First-principles data

cubic Pb1 Pd1 Zr1 (space group F-43m), in the TiPdPb lattice / QSGW / theoretical band gap: 0.68 eV
triclinic Al1 Na1 Sn5 (space group P1), temperature: 300 / Boltzmann equation in r2SCAN+rVV10 / mean lattice thermal conductivity at 300 K by the Boltzmann equation in r2SCAN: 1.18 W/(m K) / lattice thermal conductivity in its worst direction at 300 K by the Boltzmann equation in r2SCAN: 0.94 W/(m K) / ratio of the best direction's lattice thermal conductivity to the worst's at 300 K by the Boltzmann equation in r2SCAN: 1.47 / mean width of the phonons, as a share of their frequency, at 300 K by the Boltzmann equation in r2SCAN: 5.24 % / share of the lattice thermal conductivity that is tunnelling between modes at 300 K by the Boltzmann equation in r2SCAN: 7.80 %
orthorhombic As2 K1 P1 Rb1 (space group Fmmm) / r2SCAN+rVV10 / theoretical band gap: 0.64 eV
tetragonal WOBr4 (tungsten oxytetrabromide) (space group I4) / r2SCAN+rVV10 / theoretical band gap: 1.27 eV